Calculated properties

We ran HSE06 on C6H7CdI2NO (space group P-1) and found that its theoretical direct band gap is 3.65 eV, its theoretical E$_{gap}$ with SO coupling is 3.48 eV and its theoretical smallest same-k valence-to-conduction gap with SOC is 3.48 eV.

We ran HSE06 on CrAsO$_4$ (space group Pnma) and found that its theoretical direct band gap is 4.38 eV and its theoretical E$_{gap}$ with SO coupling is 4.30 eV.

When (OF2)(SF6) (space group P1) is calculated with HSE06, the theoretical direct band gap is 6.32 eV.

We ran r²SCAN0 on In$_4$(P$_2$S$_6$)$_3$ (space group P2$_1$/c) and found that its theoretical direct band gap is 3.57 eV.

We ran HSE06 on RbK₂As (space group Fm3̄m) and found that its theoretical direct band gap is 1.48 eV and its theoretical E$_{gap}$ with SO coupling is 1.41 eV.

We ran HSE06 on Li$_2$Cu$_2$HfS$_4$ (space group C2/m) and found that its theoretical direct band gap is 1.21 eV, its theoretical E$_{gap}$ with SO coupling is 1.22 eV and its theoretical smallest same-k valence-to-conduction gap with SOC is 1.22 eV.

We ran DD-RSH-CAM with spin-orbit coupling on ThO2 (space group Fm-3m) (on the r2SCAN structure) and found that its theoretical direct band gap is 7.36 eV. In the lab, it shows a band gap of 5.75 eV.

When K$_3$Na$_2$TlF$_6$ (space group C2/m) is calculated with HSE06, the theoretical direct band gap is 4.91 eV, the theoretical E$_{gap}$ with SO coupling is 4.66 eV and the theoretical smallest same-k valence-to-conduction gap with SOC is 4.66 eV.

We ran HSE06 on CsAl(SeO$_4$)$_2$ (space group C2/m) and found that its theoretical direct band gap is 5.70 eV and its theoretical E$_{gap}$ with SO coupling is 5.62 eV.

When MnPuI6 (space group P-31m) is calculated with r²SCAN+U+rVV10, the theoretical direct band gap is 0.48 eV and the theoretical E$_{gap}$ with SO coupling is 0.53 eV.

When AgGeCl$_3$ (space group R3c) is calculated with HSE06, the theoretical direct band gap is 4.11 eV and the theoretical E$_{gap}$ with SO coupling is 3.97 eV.

We ran HSE06 on SrNdH5 (space group I41md) (remark: 4f levels left out) and found that its theoretical direct band gap is 1.54 eV.